First-principles data

Calculations on cubic PdNiLi2H6 (Fm-3m) with r²SCAN yield an average atomic basin volume of lithium from Bader analysis of 3.6 Å^3, an average atomic basin volume of nickel from Bader analysis of 12.7 Å^3, an average atomic basin volume of palladium from Bader analysis of 19.0 Å^3 and an average atomic basin volume of hydrogen from Bader analysis of 6.0 Å^3.
Calculations on triclinic C10H18CuN4O14P4 (P-1) with r2SCAN+rVV10 yield an average atomic basin volume of nitrogen from Bader analysis of 12.3 Å^3, an average atomic basin volume of hydrogen from Bader analysis of 3.7 Å^3, an average atomic basin volume of copper from Bader analysis of 11.8 Å^3, an average atomic basin volume of carbon from Bader analysis of 9.0 Å^3, an average atomic basin volume of phosphorus from Bader analysis of 3.5 Å^3 and an average atomic basin volume of oxygen from Bader analysis of 16.9 Å^3.
With r²SCAN, we obtain for hexagonal Sn3YLa5 (P6_3/mcm) an average atomic basin volume of lanthanum from Bader analysis of 27.5 Å^3, an average atomic basin volume of yttrium from Bader analysis of 23.1 Å^3 and an average atomic basin volume of tin from Bader analysis of 42.3 Å^3.
Calculations on rhombohedral NbHfC2 (R-3m) with r²SCAN yield an average atomic basin volume of hafnium from Bader analysis of 10.9 Å^3, an average atomic basin volume of niobium from Bader analysis of 11.0 Å^3 and an average atomic basin volume of carbon from Bader analysis of 12.7 Å^3.
With r2SCAN+U, we obtain for triclinic Pu2CuAgO8 (P-1) an average atomic basin volume of silver from Bader analysis of 14.7 Å^3, an average atomic basin volume of copper from Bader analysis of 9.7 Å^3, an average atomic basin volume of plutonium from Bader analysis of 14.4 Å^3 and an average atomic basin volume of oxygen from Bader analysis of 12.8 Å^3.
With r²SCAN, we obtain for half-Heusler SnAuMn an average atomic basin volume of manganese from Bader analysis of 14.3 Å^3, an average atomic basin volume of gold from Bader analysis of 26.1 Å^3 and an average atomic basin volume of tin from Bader analysis of 23.4 Å^3.
With r²SCAN, we obtain for tetragonal Al3Mn2 (I4/mmm) an average atomic basin volume of manganese from Bader analysis of 15.5 Å^3 and an average atomic basin volume of aluminum from Bader analysis of 13.3 Å^3.
Calculations on monoclinic PaPb2Cs3S6 (C2/m) with r2SCAN+rVV10 yield an average atomic basin volume of cesium from Bader analysis of 36.8 Å^3, an average atomic basin volume of lead from Bader analysis of 25.6 Å^3, an average atomic basin volume of protactinium from Bader analysis of 19.0 Å^3 and an average atomic basin volume of sulfur from Bader analysis of 31.8 Å^3.
Calculations on Ta5Ru3 (Cmmm) with r²SCAN yield an average atomic basin volume of tantalum from Bader analysis of 14.7 Å^3 and an average atomic basin volume of ruthenium from Bader analysis of 18.6 Å^3.
With r2SCAN+rVV10, we obtain for Y3SI7 (P3m1) an average atomic basin volume of yttrium from Bader analysis of 15.7 Å^3, an average atomic basin volume of sulfur from Bader analysis of 37.3 Å^3 and an average atomic basin volume of iodine from Bader analysis of 49.4 Å^3.
Calculations on orthorhombic Ta3NaN5 (Cmcm) with r²SCAN yield an average atomic basin volume of sodium from Bader analysis of 7.2 Å^3, an average atomic basin volume of tantalum from Bader analysis of 10.3 Å^3 and an average atomic basin volume of nitrogen from Bader analysis of 13.6 Å^3.
With r2SCAN+rVV10, we obtain for monoclinic UScBa2S6 (P2_1/c) an average atomic basin volume of barium from Bader analysis of 26.8 Å^3, an average atomic basin volume of scandium from Bader analysis of 10.0 Å^3, an average atomic basin volume of uranium from Bader analysis of 17.9 Å^3 and an average atomic basin volume of sulfur from Bader analysis of 29.3 Å^3.
Calculations on Y4CPSe2 (P2/m) with r²SCAN yield an average atomic basin volume of yttrium from Bader analysis of 15.1 Å^3, an average atomic basin volume of carbon from Bader analysis of 22.9 Å^3, an average atomic basin volume of phosphorus from Bader analysis of 29.2 Å^3 and an average atomic basin volume of selenium from Bader analysis of 31.2 Å^3.
With r²SCAN, we obtain for orthorhombic AcCN2F (Cmcm) an average atomic basin volume of actinium from Bader analysis of 21.1 Å^3, an average atomic basin volume of carbon from Bader analysis of 5.9 Å^3, an average atomic basin volume of nitrogen from Bader analysis of 15.5 Å^3 and an average atomic basin volume of fluorine from Bader analysis of 14.4 Å^3.
Calculations on monoclinic Ag4Cl3F2 (C2/c) with r²SCAN yield an average atomic basin volume of silver from Bader analysis of 19.2 Å^3, an average atomic basin volume of chlorine from Bader analysis of 26.9 Å^3 and an average atomic basin volume of fluorine from Bader analysis of 14.0 Å^3.
Calculations on orthorhombic InMg (Pmma) with r²SCAN yield an average atomic basin volume of magnesium from Bader analysis of 8.2 Å^3 and an average atomic basin volume of indium from Bader analysis of 37.5 Å^3.
Calculations on monoclinic Al2GeO6H2 (C2/c) with r²SCAN yield an average atomic basin volume of aluminum from Bader analysis of 3.2 Å^3, an average atomic basin volume of germanium from Bader analysis of 7.6 Å^3, an average atomic basin volume of oxygen from Bader analysis of 13.5 Å^3 and an average atomic basin volume of hydrogen from Bader analysis of 1.5 Å^3.
Calculations on orthorhombic Nb2TaO7F (Cmmm) with r²SCAN yield an average atomic basin volume of tantalum from Bader analysis of 9.0 Å^3, an average atomic basin volume of niobium from Bader analysis of 8.7 Å^3, an average atomic basin volume of oxygen from Bader analysis of 13.4 Å^3 and an average atomic basin volume of fluorine from Bader analysis of 12.9 Å^3.
Calculations on Ag2CuGeS4 (I-4) with r²SCAN yield an average atomic basin volume of silver from Bader analysis of 21.0 Å^3, an average atomic basin volume of copper from Bader analysis of 13.4 Å^3, an average atomic basin volume of germanium from Bader analysis of 13.3 Å^3 and an average atomic basin volume of sulfur from Bader analysis of 24.3 Å^3.
Calculations on Na3Mn2Se4 (C2/c) with r2SCAN+rVV10 yield an average atomic basin volume of sodium from Bader analysis of 9.8 Å^3, an average atomic basin volume of manganese from Bader analysis of 13.9 Å^3 and an average atomic basin volume of selenium from Bader analysis of 38.6 Å^3.
Calculations on triclinic C4H5ON2I (P-1) with r2SCAN+rVV10 yield an average atomic basin volume of carbon from Bader analysis of 8.7 Å^3, an average atomic basin volume of hydrogen from Bader analysis of 5.6 Å^3, an average atomic basin volume of oxygen from Bader analysis of 13.4 Å^3, an average atomic basin volume of nitrogen from Bader analysis of 15.4 Å^3 and an average atomic basin volume of iodine from Bader analysis of 44.0 Å^3.
With r2SCAN+rVV10, we obtain for monoclinic C21H15BrO (Cc) an average atomic basin volume of carbon from Bader analysis of 10.7 Å^3, an average atomic basin volume of hydrogen from Bader analysis of 6.2 Å^3, an average atomic basin volume of oxygen from Bader analysis of 19.1 Å^3 and an average atomic basin volume of bromine from Bader analysis of 38.9 Å^3.
With r²SCAN, we obtain for orthorhombic rubidium orthophosphate (Rb3PO4) (Pnma) an average atomic basin volume of rubidium from Bader analysis of 25.5 Å^3, an average atomic basin volume of phosphorus from Bader analysis of 2.9 Å^3 and an average atomic basin volume of oxygen from Bader analysis of 17.6 Å^3.
Calculations on tetragonal Al4Au3MgSr2 (P-4m2) with r²SCAN yield an average atomic basin volume of strontium from Bader analysis of 19.1 Å^3, an average atomic basin volume of magnesium from Bader analysis of 7.7 Å^3, an average atomic basin volume of gold from Bader analysis of 37.1 Å^3 and an average atomic basin volume of aluminum from Bader analysis of 15.1 Å^3.